{"compound": "tetragonal intermetallic Pd2AgCu3", "space_group": "P4/mmm, No. 123", "method": "PBEsol", "C33 [GPa]": 192.0, "C44 [GPa]": 104.1, "Hill-averaged Poisson ratio": 0.371}